First-principles data

* Ge1 O8 Ti2 Zr1 (space group Cm): r²SCAN minimum first-shell distance around O 1.866 angstrom, longest O bond length in the first coordination shell 2.436 angstrom